We ran r²SCAN on La3ZnAl2 [P4/mmm, tetragonal] and found that its La 5d orbital occupancy per atom is 2.4, its barycentre of the filled part of the La 5d band referenced to the Fermi energy is -1.71 eV, its La 4f orbital occupancy per atom is 0.2, its barycentre of the filled part of the La 4f band referenced to the Fermi energy is -0.88 eV, its Zn 3d orbital occupancy per atom is 9.9 and its barycentre of the filled part of the Zn 3d band referenced to the Fermi energy is -7.19 eV.

When TiNiRhGe [I-4m2, tetragonal] is calculated with r²SCAN, the Ge 4s orbital occupancy per atom is 1.4, the barycentre of the filled part of the Ge 4s band referenced to the Fermi energy is -10.02 eV, the Ge 4p orbital occupancy per atom is 3.2 and the barycentre of the filled part of the Ge 4p band referenced to the Fermi energy is -4.32 eV.

We ran r²SCAN+rVV10 on Rb6SeI2Cl2 [C2/m, monoclinic] and found that its Rb 4p orbital occupancy per atom is 6.0, its centroid of the occupied Rb 4p PDOS (E_VBM = 0) is -11.00 eV, its Se 4p orbital occupancy per atom is 5.4, its centroid of the occupied Se 4p PDOS (E_VBM = 0) is -0.07 eV, its I 5p orbital occupancy per atom is 5.7 and its centroid of the occupied I 5p PDOS (E_VBM = 0) is -2.21 eV.

When TaNb2In [Cmmm, orthorhombic] is calculated with r²SCAN, the Ta 5d orbital occupancy per atom is 3.9, the barycentre of the filled part of the Ta 5d band referenced to the Fermi energy is -1.70 eV, the Nb 4d orbital occupancy per atom is 4.3, the barycentre of the filled part of the Nb 4d band referenced to the Fermi energy is -1.74 eV, the In 5s orbital occupancy per atom is 1.0 and the barycentre of the filled part of the In 5s band referenced to the Fermi energy is -6.27 eV.